With r²SCAN+rVV10, we obtain for amorphous HfO2–La2O3–SrO (69.9 mol% HfO2, 20.5 mol% La2O3, 9.6 mol% SrO) (remark: a learned potential made the glass) a mean Born charge (Hf) of 4.75 e, a mean Born charge (La) of 4.18 e, a mean Born charge (O) of -2.50 e and a mean Born charge (Sr) of 2.59 e. Calculations on dinickel boride (space group I4/mcm, No. 140) with rev-vdW-DF2 (remark: doubtful: it includes the strain energy of another functional's geometry) yield a formation energy of -0.29 eV/atom. Measurements on it find a formation enthalpy of -63.8 kJ/mol (tetragonal, 298 K). With r²SCAN+rVV10, we obtain for K2TlBiCl6 (space group R3) a volume of 33.2 Å³/atom. Calculations on Ti3Co (space group Imm2, No. 44) with PBEsol yield a lattice constant a of 2.854 Å, a lattice constant b of 8.754 Å, a lattice constant c of 4.752 Å, a density of 5.665 g/cm³, a mean distance to the nearest neighbour of 2.414 Å and a shortest distance between two atoms of 2.394 Å. Calculations on Au (111) on a GdAlO3 (100) substrate, lattice match 3 with r²SCAN+rVV10 (remark: this method failed a lab check: work of separation) yield a work of separation of 1.04 J/m². With r2SCAN, we obtain for Y3HfZr2N6 (space group C2/m) an elastic constant (C44) of 168 GPa, an elastic constant (C55) of 167 GPa, an elastic constant (C66) of 156 GPa, an elastic constant (C15) of -14.4 GPa, an elastic constant (C25) of 14.6 GPa and an elastic constant (C35) of 0.5 GPa. Calculations on La2MnRh4Sb3 (space group P-4m2, No. 115) with r2SCAN yield a quadrupole coupling size (Mn) of 25.7 MHz and a highest NQR line (Mn) of 7.69 MHz. With r2SCAN, we obtain for Ca2WO5 (space group C2, No. 5) an energy above hull of 71 meV/atom, a cohesive energy of 6.22 eV/atom, a density of 4.75 g/cm³ and a formation energy with spin-orbit coupling of -2.918 eV/atom. Calculations on neodymium antimonide (space group P4/mmm, No. 123) with r²SCAN+rVV10 yield an electrons per atom (filled shells, Nd 5d) of 2.2, a band centre from the Fermi level (filled shells, Nd 5d) of -2.28 eV, an electrons per atom (filled shells, Sb 5s) of 1.6, a band centre from the Fermi level (filled shells, Sb 5s) of -9.41 eV, an electrons per atom (filled shells, Sb 5p) of 3.6 and a band centre from the Fermi level (filled shells, Sb 5p) of -2.68 eV. Calculations on KCa2CeBr8 (space group P2/m) with r²SCAN+U yield a magnetisation of 0.027 T. Calculations on WNiP (space group P-62m, No. 189) with r2SCAN yield a superconducting temperature at other mu star (0.10) of 13 K and a superconducting temperature at other mu star (0.16) of 8.4 K. Calculations on AgZrTeO6 (space group C2/c, No. 15) with r2SCAN yield a bulk modulus of 77 GPa. Calculations on the interface between a-Ta0.8La0.2O2.3 and InAs with r2SCAN (remark: a learned potential made the glass; this method failed its lab check) yield an insulator density of 6.934 g/cm³ and an insulator's optical permittivity of 3.995. Calculations on Li in an interstitial position in rubidium dihydrogen phosphite (space group P2_1/c, No. 14) (atomic chemical potentials pinned by the products of host decomposition) with r²SCAN with HSE06 band edges (remark: further charges may be stable) yield a formation energy with Fermi level in mid gap of 1.14 eV. Calculations on Sr3(SeO3)2Cl2 (space group C2, No. 5) with r2SCAN yield a bulk modulus of 37 GPa. With r2SCAN, we obtain for Sr2Au2Sn (space group P4/mbm, No. 127) a shear modulus of 14 GPa and a Young's modulus of 38 GPa. With r2SCAN, we obtain for PrNiSb2 (space group P4/nmm) a reflectance (450 nm) of 50 %, a reflectance (550 nm) of 43 %, a reflectance (633 nm) of 47 % and a reflectance (650 nm) of 49 %. Calculations on CsTlGeTe5 (space group I4/mcm) with r²SCAN+rVV10 yield a mean Bader basin volume (Cs) of 35.5 Å³, a mean Bader basin volume (Tl) of 28.9 Å³, a mean Bader basin volume (Ge) of 19.1 Å³ and a mean Bader basin volume (Te) of 38.7 Å³. With PET-OMAD-S (machine-learned potential), we obtain for Cd3N2 (space group P-3m1) a formation energy of 0.59 eV/atom. When Cd3N2 (Ia-3) is measured, the formation enthalpy is 158 kJ/mol (298 K). Calculations on Ti2Zn3Ga3 (space group Pmmm) with r2SCAN yield a nearest neighbours (Zn–Zn) of 2.70 Å, a nearest neighbours (Ti–Ga) of 2.71 Å and a nearest neighbours (Zn–Ga) of 2.72 Å. With EAM (force field), we obtain for PdNi2Al (space group P4/mmm) (-0.5% uniaxial strain along [001]) a lowest optical phonon at the zone centre (negative if imaginary) of 125.3 cm⁻¹. With r2SCAN, we obtain for PdCu4Al5 (space group P4/mmm, No. 123) a unscreened plasma energy of free electrons of 6.28 eV, a least unscreened plasma energy over polarisations of 4.91 eV, a lowest plasmon of 16.73 eV, a plasmonic quality −ε1/ε2 at 633 nm of 0.43, a sunlight absorbed by an opaque piece of 28 % and a daylight through a 10 nm film of 15 %. With HSE06, we obtain for La2PdZnAs2O2 (space group P-4m2, No. 115) (+1.6% strain applied along the [100] axis) a volume of 18.9 Å³/atom. With r2SCAN, we obtain for BeCN2 (space group I-42d, No. 122) (T = 300 K) a lattice thermal conductivity of 25 W/(m K), an isotopically pure lattice thermal conductivity of 25 W/(m K), a lattice thermal conductivity in 100 nm grains of 15 W/(m K), a lattice thermal diffusivity of 10 mm²/s, an isochoric heat capacity of 2.40 MJ/(m³ K) and a heat capacity weighted anharmonic linewidth percent of frequency of 0.69. Calculations on LaPuO2Br2 (space group P4mm, No. 99) with r²SCAN+rVV10 yield an electron density of states mass of 3.0 m_e, an effective density of conduction states at 300 K of 1.3e+20 per cm³, a distance to the next conduction band of its spin of 0.10 eV, a distance to the conduction bottom of the other spin of 1.15 eV, a hole mass of 19 m_e and a hole density of states mass of 8.7 m_e. With r2SCAN, we obtain for amorphous Ta50N30Si20 (remark: a learned potential made the glass; not converged) a thermopower at 300 K of -3.3 μV/K. Calculations on Sm2GaTe (space group Cmcm, No. 63) with r2SCAN yield a shear modulus of 39 GPa and a Young's modulus of 98 GPa. With r2SCAN, we obtain for potassium heptafluoroprotactinate(V) (space group C2/c, No. 15) a rms displacement at 298 K (F, a) of 0.136 Å, a rms displacement at 298 K (F, b) of 0.139 Å and a rms displacement at 298 K (F, c) of 0.151 Å. Calculations on U2Ta (space group I4/mmm, No. 139) with optPBE-vdW yield a volume of 20.4 Å³/atom. With r2SCAN, we obtain for GaAl2Ge (space group R3m, No. 160) a quadrupole coupling size (Ge) of 15.5 MHz and a highest NQR line (Ge) of 2.58 MHz. Calculations on amorphous HfO2–ZrO2–Ta2O5 (74.9 mol% HfO2, 22.6 mol% ZrO2, 2.6 mol% Ta2O5) with r2SCAN (remark: a learned potential made the glass) yield a static dielectric constant of 20.476. Calculations on YPd5Bi2 (space group I4/mmm, No. 139) with r2SCAN yield a lowest plasma frequency of any direction of 3.28 eV, a highest plasma frequency of any direction of 4.30 eV, a root-mean-square Fermi velocity of 5.92 10⁵ m/s, a resistivity times mean free path of 20.0 10⁻¹⁶ Ω m², a resistivity times mean free path, along the best axis of 17.3 10⁻¹⁶ Ω m² and a resistivity times mean free path, along the worst axis of 29.0 10⁻¹⁶ Ω m².